{"compound": "MgPt2Al9", "space_group": "I41/amd, #141", "method": "r2SCAN meta-GGA", "imaginary part of the dielectric constant due to interband transitions at 0.5 eV": 123, "imaginary part of the dielectric constant due to interband transitions at 0.75 eV": 94, "imaginary part of the dielectric constant due to interband transitions at 1 eV": 58, "imaginary part of the dielectric constant due to interband transitions at 1.25 eV": 52, "imaginary part of the dielectric constant due to interband transitions at 1.5 eV": 44, "imaginary part of the dielectric constant due to interband transitions at 2 eV": 31}
{"compound": "TiZn6Al", "space_group": "Cmmm", "method": "r2SCAN meta-GGA", "imaginary part of the dielectric constant due to interband transitions at 0.5 eV": 43, "imaginary part of the dielectric constant due to interband transitions at 0.75 eV": 51, "imaginary part of the dielectric constant due to interband transitions at 1 eV": 47, "imaginary part of the dielectric constant due to interband transitions at 1.25 eV": 40, "imaginary part of the dielectric constant due to interband transitions at 1.5 eV": 42, "imaginary part of the dielectric constant due to interband transitions at 2 eV": 35}
{"compound": "Y4TeSe2S", "space_group": "P2/m, #10", "method": "r2SCAN meta-GGA", "imaginary part of the dielectric constant due to interband transitions at 3 eV": 2.5, "imaginary part of the dielectric constant due to interband transitions at 5 eV": 7.2}
{"compound": "IrPdPt6", "space_group": "P4/mmm, #123", "method": "r2SCAN meta-GGA", "imaginary part of the dielectric constant due to interband transitions at 0.5 eV": 215, "imaginary part of the dielectric constant due to interband transitions at 0.75 eV": 122, "imaginary part of the dielectric constant due to interband transitions at 1 eV": 67, "imaginary part of the dielectric constant due to interband transitions at 1.25 eV": 45, "imaginary part of the dielectric constant due to interband transitions at 1.5 eV": 34, "imaginary part of the dielectric constant due to interband transitions at 2 eV": 23}
{"compound": "Ba2Ir2InSn3", "space_group": "Cm, #8", "method": "r2SCAN meta-GGA", "imaginary part of the dielectric constant due to interband transitions at 0.5 eV": 38, "imaginary part of the dielectric constant due to interband transitions at 0.75 eV": 27, "imaginary part of the dielectric constant due to interband transitions at 1 eV": 21, "imaginary part of the dielectric constant due to interband transitions at 1.25 eV": 19, "imaginary part of the dielectric constant due to interband transitions at 1.5 eV": 17, "imaginary part of the dielectric constant due to interband transitions at 2 eV": 12}
{"compound": "Cu2PdTe2Se", "space_group": "C2/m, #12", "method": "r2SCAN meta-GGA", "imaginary part of the dielectric constant due to interband transitions at 0.5 eV": 42, "imaginary part of the dielectric constant due to interband transitions at 0.75 eV": 29, "imaginary part of the dielectric constant due to interband transitions at 1 eV": 28, "imaginary part of the dielectric constant due to interband transitions at 1.25 eV": 26, "imaginary part of the dielectric constant due to interband transitions at 1.5 eV": 28, "imaginary part of the dielectric constant due to interband transitions at 2 eV": 14}
{"compound": "Y2Ag5Zn12", "space_group": "R-3m, #166", "method": "r2SCAN meta-GGA", "imaginary part of the dielectric constant due to interband transitions at 0.5 eV": 140, "imaginary part of the dielectric constant due to interband transitions at 0.75 eV": 88, "imaginary part of the dielectric constant due to interband transitions at 1 eV": 55, "imaginary part of the dielectric constant due to interband transitions at 1.25 eV": 32, "imaginary part of the dielectric constant due to interband transitions at 1.5 eV": 19, "imaginary part of the dielectric constant due to interband transitions at 2 eV": 12}
{"compound": "Ni2AsS2", "space_group": "P63/mmc, #194", "method": "r2SCAN+rVV10", "imaginary part of the dielectric constant due to interband transitions at 3 eV": 14, "imaginary part of the dielectric constant due to interband transitions at 5 eV": 4.9}
{"compound": "Sc3Pd4Si4", "space_group": "Immm, #71", "method": "r2SCAN meta-GGA", "imaginary part of the dielectric constant due to interband transitions at 0.5 eV": 28, "imaginary part of the dielectric constant due to interband transitions at 0.75 eV": 19, "imaginary part of the dielectric constant due to interband transitions at 1 eV": 12, "imaginary part of the dielectric constant due to interband transitions at 1.25 eV": 21, "imaginary part of the dielectric constant due to interband transitions at 1.5 eV": 25, "imaginary part of the dielectric constant due to interband transitions at 2 eV": 20}
{"compound": "Ag8GaAl4", "space_group": "Amm2", "method": "r2SCAN meta-GGA", "imaginary part of the dielectric constant due to interband transitions at 0.5 eV": 141, "imaginary part of the dielectric constant due to interband transitions at 0.75 eV": 68, "imaginary part of the dielectric constant due to interband transitions at 1 eV": 38, "imaginary part of the dielectric constant due to interband transitions at 1.25 eV": 26, "imaginary part of the dielectric constant due to interband transitions at 1.5 eV": 21, "imaginary part of the dielectric constant due to interband transitions at 2 eV": 19}
{"compound": "Sr2Ca6IrPt", "space_group": "Fm-3m, #225", "method": "r2SCAN meta-GGA", "imaginary part of the dielectric constant due to interband transitions at 0.5 eV": 19, "imaginary part of the dielectric constant due to interband transitions at 0.75 eV": 31, "imaginary part of the dielectric constant due to interband transitions at 1 eV": 39, "imaginary part of the dielectric constant due to interband transitions at 1.25 eV": 20, "imaginary part of the dielectric constant due to interband transitions at 1.5 eV": 11, "imaginary part of the dielectric constant due to interband transitions at 2 eV": 10}
{"compound": "Sc5HfPt6", "space_group": "Immm, #71", "method": "r2SCAN meta-GGA", "imaginary part of the dielectric constant due to interband transitions at 0.5 eV": 21, "imaginary part of the dielectric constant due to interband transitions at 0.75 eV": 9.1, "imaginary part of the dielectric constant due to interband transitions at 1 eV": 8.3, "imaginary part of the dielectric constant due to interband transitions at 1.25 eV": 8.7, "imaginary part of the dielectric constant due to interband transitions at 1.5 eV": 7.8, "imaginary part of the dielectric constant due to interband transitions at 2 eV": 6.7}
{"compound": "AgAu4Zn", "space_group": "C2/m", "method": "r2SCAN meta-GGA", "imaginary part of the dielectric constant due to interband transitions at 0.5 eV": 63, "imaginary part of the dielectric constant due to interband transitions at 0.75 eV": 37, "imaginary part of the dielectric constant due to interband transitions at 1 eV": 18, "imaginary part of the dielectric constant due to interband transitions at 1.25 eV": 8.7, "imaginary part of the dielectric constant due to interband transitions at 1.5 eV": 5.2, "imaginary part of the dielectric constant due to interband transitions at 2 eV": 2.9}
{"compound": "ScHfSe3", "space_group": "C2/m, #12", "method": "r2SCAN meta-GGA", "imaginary part of the dielectric constant due to interband transitions at 3 eV": 8.2, "imaginary part of the dielectric constant due to interband transitions at 5 eV": 6.4}
{"compound": "Sc2Ga", "space_group": "P63/mmc, #194", "method": "r2SCAN meta-GGA", "imaginary part of the dielectric constant due to interband transitions at 3 eV": 12, "imaginary part of the dielectric constant due to interband transitions at 5 eV": 6.3}
{"compound": "RbLi2Au2Sb2", "space_group": "R-3m", "method": "r2SCAN+rVV10", "imaginary part of the dielectric constant due to interband transitions at 0.5 eV": 9.9, "imaginary part of the dielectric constant due to interband transitions at 0.75 eV": 8.9, "imaginary part of the dielectric constant due to interband transitions at 1 eV": 11, "imaginary part of the dielectric constant due to interband transitions at 1.25 eV": 7.5, "imaginary part of the dielectric constant due to interband transitions at 1.5 eV": 11, "imaginary part of the dielectric constant due to interband transitions at 2 eV": 7.9}
{"compound": "Sr5Cu2In", "space_group": "I4/mcm, #140", "method": "r2SCAN meta-GGA", "imaginary part of the dielectric constant due to interband transitions at 3 eV": 3.6, "imaginary part of the dielectric constant due to interband transitions at 5 eV": 2.7}
{"compound": "Ca2Au3Ga5", "space_group": "Ibam", "method": "r2SCAN meta-GGA", "imaginary part of the dielectric constant due to interband transitions at 0.5 eV": 107, "imaginary part of the dielectric constant due to interband transitions at 0.75 eV": 49, "imaginary part of the dielectric constant due to interband transitions at 1 eV": 31, "imaginary part of the dielectric constant due to interband transitions at 1.25 eV": 22, "imaginary part of the dielectric constant due to interband transitions at 1.5 eV": 19, "imaginary part of the dielectric constant due to interband transitions at 2 eV": 15}
{"compound": "YCuP2", "space_group": "Fmm2, #42", "method": "r2SCAN meta-GGA", "imaginary part of the dielectric constant due to interband transitions at 0.5 eV": 5.5, "imaginary part of the dielectric constant due to interband transitions at 0.75 eV": 7.8, "imaginary part of the dielectric constant due to interband transitions at 1 eV": 10, "imaginary part of the dielectric constant due to interband transitions at 1.25 eV": 14, "imaginary part of the dielectric constant due to interband transitions at 1.5 eV": 14, "imaginary part of the dielectric constant due to interband transitions at 2 eV": 11}
{"compound": "LaYMo2C3", "space_group": "Cm, #8", "method": "r2SCAN meta-GGA", "imaginary part of the dielectric constant due to interband transitions at 3 eV": 13, "imaginary part of the dielectric constant due to interband transitions at 5 eV": 10}
{"compound": "PdPt3Ga4", "space_group": "R3, #146", "method": "r2SCAN meta-GGA", "imaginary part of the dielectric constant due to interband transitions at 3 eV": 18, "imaginary part of the dielectric constant due to interband transitions at 5 eV": 7.6}
{"compound": "Pt9ZnGa2", "space_group": "P4/mmm, #123", "method": "r2SCAN meta-GGA", "imaginary part of the dielectric constant due to interband transitions at 3 eV": 15, "imaginary part of the dielectric constant due to interband transitions at 5 eV": 5.9}
{"compound": "BaOs2Si2", "space_group": "Fddd, #70", "method": "r2SCAN meta-GGA", "imaginary part of the dielectric constant due to interband transitions at 0.5 eV": 29, "imaginary part of the dielectric constant due to interband transitions at 0.75 eV": 16, "imaginary part of the dielectric constant due to interband transitions at 1 eV": 19, "imaginary part of the dielectric constant due to interband transitions at 1.25 eV": 18, "imaginary part of the dielectric constant due to interband transitions at 1.5 eV": 13, "imaginary part of the dielectric constant due to interband transitions at 2 eV": 12}
{"compound": "V3CP", "space_group": "Cmcm", "method": "r2SCAN meta-GGA", "imaginary part of the dielectric constant due to interband transitions at 3 eV": 13, "imaginary part of the dielectric constant due to interband transitions at 5 eV": 10}